DFT results

Task: estimate the r²SCAN+rVV10 result for Sr3Bi2 (P-3m1).
Answer: mean atomic volume 40.0 Å³ per atom